Simulation summary

Ga2TiO5 in C2/c was studied in r2SCAN, where its hole mass (at 20° from [10−1]) equals 1.1 m_e, its hole mass (along b) equals 2.7 m_e and its hole mass (along [101]) equals 5.8 m_e.
Within r2SCAN, PbTi3O7 in P21/m is found to have a hole mass (along b) of 0.94 m_e and a hole mass (along a) of 1.7 m_e.
C18H18FNO in P-1 was studied in r²SCAN+rVV10, where its hole mass (at 2° from c) equals 29 m_e.
Within r2SCAN, HoPO4 in I41/amd is found to have a hole mass (in the ab plane) of 2.3 m_e and a hole mass (along c) of 8.2 m_e.
C6H8Be2F6N4 in C2/c was studied in r²SCAN+rVV10, where its hole mass (along b) equals 0.97 m_e.
Within r²SCAN+rVV10, BaSrSn2Se4 in P2/m is found to have a hole mass (at 8° from the normal to the ab plane) of 0.40 m_e, a hole mass (at 8° from a) of 0.52 m_e and a hole mass (along b) of 0.64 m_e.
Co(SO4)2 in C2/m was studied in r²SCAN+U+rVV10, where its hole mass (at 13° from c) equals 6.2 m_e, its hole mass (at 13° from the normal to the bc plane) equals 21 m_e and its hole mass (along b) equals 28 m_e.
C10H10BrClN2OS in P-1 was studied in r²SCAN+rVV10, where its hole mass (at 30° from the normal to the bc plane) equals 6.1 m_e, its hole mass (at 15° from [11−1]) equals 6.3 m_e and its hole mass (at 17° from [011]) equals 8.7 m_e.
Within r²SCAN+rVV10, CsGaAsH in P3m1 is found to have a hole mass (in the ab plane) of 0.44 m_e and a hole mass (along c) of 4.3 m_e.
Within r²SCAN+rVV10, FrNaCdS2 in I-4m2 is found to have a hole mass (in the ab plane) of 2.9 m_e and a hole mass (along c) of 0.72 m_e.
RbAu(SO4)2 in C2/m was studied in r2SCAN, where its hole mass (along b) equals 1.7 m_e and its hole mass (at 12° from the normal to the bc plane) equals 27 m_e.
RbMnW2O8 in C2/m was studied in r²SCAN+U, where its hole mass (along a) equals 3.2 m_e and its hole mass (along b) equals 9.4 m_e.